HSE06 predicts that zirconium tantalum aluminum carbide (Zr$_{3}$TaAl$_{2}$C$_{2}$) (Cm) has a density of states N(E) averaged over approximately E$_{F}$ ± 0.4 eV of 0.276 states/eV per atom.

r2SCAN+rVV10 gives P-4m2 CdZnTe2(112) [zincblende (110)] on I-42d ZnSnSb2(110), fit 2 a work of separation W$_{sep}$ of 0.98 J m⁻², a shortest interatomic distance across the interface of 2.61 angstrom and an interfacial dipole step Δ$_{dip}$ of 0.02 eV.

LDA predicts that Li$_{5}$PO (P4/mmm) has a hole effective mass (harmonic mean over directions) of 0.365 mₑ.

r2SCAN gives intermetallic ScRh$_{3}$Ga$_{2}$ (P-3m1) a 3d orbital population per Sc atom (occupied states) of 1.8, a scandium 3d band centre (filled states only, Fermi level at zero) of -3.39 eV, a 4d orbital population per Rh atom (occupied states) of 8.4, a rhodium 4d band centre (filled states only, Fermi level at zero) of -3.18 eV, a 4s orbital population per Ga atom (occupied states) of 1.1 and a gallium 4s band centre (filled states only, Fermi level at zero) of -7.86 eV.

r2SCAN predicts that intermetallic V$_{5}$MoAl$_{2}$ (P-4m2) has an interband ε$_{2}$ at 3 eV of 22 and an interband ε$_{2}$ at 5 eV of 9.9.

r2SCAN+rVV10 and r2SCAN predicts that Ho(OH)$_{2}$Cl (P2$_{1}$/m) has a frequency of the most intense IR-active phonon of 3698 cm⁻¹, a band strength A of the most intense IR absorption of 811 km/mol, a sum of infrared (IR) band intensities of 2998 km/mol and a largest ω$_{LO}$ among the polar modes of 3721 cm⁻¹.

r2SCAN predicts that Sc$_{3}$Te$_{2}$S$_{2}$ (C2/m) has a Sc RMS displacement per axis at 298 K of 0.094 angstrom, a Te RMS displacement per axis at 298 K of 0.089 angstrom and a S RMS displacement per axis at 298 K of 0.086 angstrom.

r2SCAN gives intermetallic Ca$_{3}$Au$_{2}$Ga$_{4}$ (C2/m) a second-order elastic constant C$_{11}$ of 105 GPa, a second-order elastic constant C$_{12}$ of 51.8 GPa, a second-order elastic constant C$_{13}$ of 28.9 GPa, a second-order elastic constant C$_{22}$ of 120 GPa, a second-order elastic constant C$_{23}$ of 45.1 GPa and a second-order elastic constant C$_{33}$ of 101 GPa.

r2SCAN with HSE06 band edges gives a magnesium antisite on the silicon site in clinoenstatite (MgSiO$_{3}$) (P2$_{1}$/c) (4e Wyckoff site, (x, y, z) = (0.05, 0.16, 0.82)) a zero-phonon transition energy for electron capture by the q = -1 defect of 3.78 eV, a lattice relaxation energy for electron capture by the -1 charge state of 1.25 eV, an average phonon energy ⟨ħω⟩ for electron trapping at a defect of charge -1 of 70 meV, a Huang–Rhys factor S (lower bound, electron capture, q = -1) of 18.0, a classical barrier for nonradiative electron capture in the -1 charge state of 1.28 eV and a peak emission energy E$_{em}$ for electron capture at charge -1 (if radiative) of 2.53 eV.

r2SCAN+U predicts that nickel gold oxide (NiAuO$_{2}$) (R-3m) has an average Bader volume of Ni of 7.9 Å3, an average Bader volume of Au of 17.9 Å3 and an average Bader volume of O of 10.2 Å3.

r2SCAN predicts that the body-centered cubic V (310) surface has an E$_{vac}$ − E$_{F}$ of 3.9 eV. Experimentally, V (Im-3m) has a work function of 4.11 eV (approximate, photoelectric threshold).

r2SCAN gives a random alloy of Ga1.5Sc0.5O3 (C2/m) an enthalpy of mixing of 39.2 meV atom⁻¹, a solid-solution interaction parameter W of 0.523 eV per shared site, a D$_{calc}$ of 5.25 g/cc and a volume in excess of the Vegard's law prediction of 1.7 %.

r2SCAN gives the intermetallic TaNb$_{2}$Al (110) surface (P4/mmm) (11.9 Å thick film) a density of states N(E) averaged over approximately E$_{F}$ ± 0.2 eV of 0.821 states/eV per atom.

r2SCAN predicts that barium tin antimonide (Ba$_{4}$SnSb) (I4$_{1}$/amd) has a 5p orbital population per Ba atom (occupied states) of 6.0, a barium 5p band centre (filled states only, Fermi level at zero) of -14.72 eV, a 5s orbital population per Sn atom (occupied states) of 1.7, a tin 5s band centre (filled states only, Fermi level at zero) of -6.65 eV, a 5p orbital population per Sn atom (occupied states) of 4.4 and a tin 5p band centre (filled states only, Fermi level at zero) of -1.24 eV.

r2SCAN predicts that rhodium hafnium tungsten oxide (Rh$_{16}$HfW$_{7}$O$_{48}$) (Fmmm) (remark: the magnetic order is undecided) has a magnetic moment of 0.0 μB/atom.

PBEsol predicts that intermetallic CrPt$_{2}$Ni$_{2}$ (C2/m) (remark: not the ground state) has a computed band gap of 0.0 eV.

HSE06 predicts that lutetium uranium oxide (Lu$_{2}$UO$_{6}$) (P4$_{2}$/mnm) has a computed minimum direct energy gap of 3.95 eV.

r2SCAN gives intermetallic La$_{2}$Ir$_{2}$Ga (Immm) an average interband ε₂ between 800 and 2500 nm of 32.

r2SCAN gives LaCdTl (P63/mmc) a D$_{calc}$ of 8.89 g/cc, a decomposition energy ΔE$_{d}$ (compound minus competing phases) of 57 meV atom⁻¹ and a density of states at the Fermi energy of 0.50 per eV per atom.

r2SCAN+rVV10 gives strontium arsenide (Sr$_{5}$As$_{3}$) (P6$_{3}$/mcm) an E_above_hull of 0.0 meV atom⁻¹, a cohesive energy of the solid of 3.66 eV atom⁻¹ and a D$_{calc}$ of 4.39 g/cc.

rVV10 gives tin platinum oxide (SnPtO$_{4}$) (C2/m) (remark: doubtful) a m$_{e}$* of 2.34 mₑ.

r2SCAN predicts that nickel gallium antimonide (Ni$_{8}$Ga$_{2}$Sb) (C2/m) has a 5s orbital population per Sb atom (occupied states) of 1.6, an antimony 5s band centre (filled states only, Fermi level at zero) of -11.09 eV, a 5p orbital population per Sb atom (occupied states) of 3.6 and an antimony 5p band centre (filled states only, Fermi level at zero) of -5.29 eV.

r2SCAN shifted to the HSE06 gap predicts that SrPtGeO$_{5}$ (C2/c) has a computed blueshift of the absorption onset from the bandgap of 0.36 eV, a direct absorption edge (α = 10 μm⁻¹) of 3.82 eV, a direct optical absorption coefficient α at λ = 589 nm of 0.63 per μm and a maximum theoretical PV efficiency for a 0.5-micrometer-thick absorber (direct absorption only) of 17.4 %.

HSE06 predicts that Sb on Al's site in α-Al2O3 (R-3c) has a transition level (0/2+) above E$_{v}$ of 4.20 eV, a transition level (0/2+) below E$_{c}$ of 3.89 eV, an acceptor level (-/0) above E$_{v}$ of 6.84 eV, an acceptor level (-/0) below E$_{c}$ of 1.26 eV, a double acceptor level (2-/-) above E$_{v}$ of 6.98 eV and a double acceptor level (2-/-) below E$_{c}$ of 1.12 eV.

DD-RSH-CAM gives a vacant nitrogen site in cation-ordered wurtzite Zn$_{3}$WN$_{4}$ (2a position with (x, y, z) = (0, 0.14, 0.62)) (remark: further charges may be stable) a double acceptor level (2-/-) above E$_{v}$ of 3.67 eV and a double acceptor level (2-/-) below E$_{c}$ of 0.54 eV.

r2SCAN predicts that Ca8AuP5 (I-4) has a m$_{e}$* in the ab plane of 2.0 mₑ and a m$_{e}$* along c of 3.4 mₑ.

r2SCAN+rVV10 gives rubidium potassium silver bromide (Rb$_{3}$K$_{4}$AgBr$_{8}$) (C2/m) an electron mass 8° off the c-axis of 0.41 mₑ, a m$_{e}$* along b of 0.42 mₑ and a m$_{e}$* (8° from a*) of 0.46 mₑ.

HSE06 gives KBH$_{4}$ (R-3m) a computed band gap of 7.4 eV.

r2SCAN+rVV10 predicts that C10H16N10S2Zn (C2/c) has an E_above_hull of 217 meV atom⁻¹, a cohesive energy of the solid of 4.42 eV atom⁻¹ and a D$_{calc}$ of 1.54 g/cc.

r2SCAN predicts that intermetallic FePd$_{15}$Bi$_{4}$ (P4/mmm) has a DOS at the Fermi level of 0.54 per eV per atom.

r2SCAN gives intermetallic MgPtZn (Imma) a shear elastic modulus of 59.7 GPa, a Young's modulus (Y) of 155 GPa, a Poisson ratio (ν) of 0.30, a D$_{calc}$ of 9.81 g/cc, a K of 127 GPa and a universal anisotropy index A^U of 0.71.

r2SCAN gives tantalum niobium carbide (TaNb$_{5}$C$_{4}$) (C2/m) a shear elastic modulus of 140 GPa, a Young's modulus (Y) of 353 GPa, a Poisson ratio (ν) of 0.27, a D$_{calc}$ of 8.83 g/cc, a K of 251 GPa and a universal anisotropy index A^U of 0.21.